{"compound": "Sc6NiPt5", "space_group": "Cmmm", "method": "DFT-r2SCAN", "3d-projected electron count per Sc site in the occupied bands": 1.8, "DOS-weighted average of E − E_F over occupied Sc 3d states [eV]": -2.94, "3d-projected electron count per Ni site in the occupied bands": 8.9, "DOS-weighted average of E − E_F over occupied Ni 3d states [eV]": -1.78, "5d-projected electron count per Pt site in the occupied bands": 9.0, "DOS-weighted average of E − E_F over occupied Pt 5d states [eV]": -3.91}
{"compound": "orthorhombic Na2AgAs", "space_group": "Cmcm, no. 63", "method": "DFT-r2SCAN", "4d-projected electron count per Ag site in the occupied bands": 9.8, "centre of gravity of the occupied Ag 4d states with respect to the top of the valence band [eV]": -4.38, "4s-projected electron count per As site in the occupied bands": 1.8, "centre of gravity of the occupied As 4s states with respect to the top of the valence band [eV]": -9.98, "4p-projected electron count per As site in the occupied bands": 4.5, "centre of gravity of the occupied As 4p states with respect to the top of the valence band [eV]": -1.46}
{"compound": "tetragonal Sr2MgCu3Sn4", "space_group": "P-4m2, no. 115", "method": "DFT-r2SCAN", "3d-projected electron count per Cu site in the occupied bands": 9.8, "DOS-weighted average of E − E_F over occupied Cu 3d states [eV]": -3.03, "5s-projected electron count per Sn site in the occupied bands": 1.6, "DOS-weighted average of E − E_F over occupied Sn 5s states [eV]": -7.29, "5p-projected electron count per Sn site in the occupied bands": 3.5, "DOS-weighted average of E − E_F over occupied Sn 5p states [eV]": -2.38}
{"compound": "triclinic RaAl2(CO3)2(OH)4·3H2O", "space_group": "P-1, no. 2", "method": "r2SCAN+rVV10", "3p-projected electron count per Al site in the occupied bands": 0.7, "centre of gravity of the occupied Al 3p states with respect to the top of the valence band [eV]": -4.82, "1s-projected electron count per H site in the occupied bands": 0.4, "centre of gravity of the occupied H 1s states with respect to the top of the valence band [eV]": -6.29, "2p-projected electron count per C site in the occupied bands": 1.4, "centre of gravity of the occupied C 2p states with respect to the top of the valence band [eV]": -5.52}
{"compound": "hexagonal RuTa4S8", "space_group": "P63/mmc, no. 194", "method": "DFT-r2SCAN", "4d-projected electron count per Ru site in the occupied bands": 7.0, "DOS-weighted average of E − E_F over occupied Ru 4d states [eV]": -2.69, "5d-projected electron count per Ta site in the occupied bands": 4.0, "3p-projected electron count per S site in the occupied bands": 4.4, "DOS-weighted average of E − E_F over occupied S 3p states [eV]": -4.23}
{"compound": "hexagonal Zr3FeAl3Sn2", "space_group": "P-62m, no. 189", "method": "DFT-r2SCAN", "4d-projected electron count per Zr site in the occupied bands": 3.2, "DOS-weighted average of E − E_F over occupied Zr 4d states [eV]": -2.32, "3d-projected electron count per Fe site in the occupied bands": 6.9, "DOS-weighted average of E − E_F over occupied Fe 3d states [eV]": -2.07, "3p-projected electron count per Al site in the occupied bands": 2.2, "DOS-weighted average of E − E_F over occupied Al 3p states [eV]": -3.88}
{"compound": "hexagonal BaMg6Ga4", "space_group": "P-6m2, no. 187", "method": "DFT-r2SCAN", "5p-projected electron count per Ba site in the occupied bands": 6.0, "DOS-weighted average of E − E_F over occupied Ba 5p states [eV]": -14.03, "4s-projected electron count per Ga site in the occupied bands": 1.6, "DOS-weighted average of E − E_F over occupied Ga 4s states [eV]": -6.31, "4p-projected electron count per Ga site in the occupied bands": 3.4, "DOS-weighted average of E − E_F over occupied Ga 4p states [eV]": -2.31}
{"compound": "rhombohedral Dy2AuAl6Si4", "space_group": "R-3m, no. 166", "method": "DFT-r2SCAN", "5d-projected electron count per Dy site in the occupied bands": 2.2, "DOS-weighted average of E − E_F over occupied Dy 5d states [eV]": -3.08, "5d-projected electron count per Au site in the occupied bands": 9.5, "DOS-weighted average of E − E_F over occupied Au 5d states [eV]": -6.90, "3p-projected electron count per Al site in the occupied bands": 2.0, "DOS-weighted average of E − E_F over occupied Al 3p states [eV]": -4.72}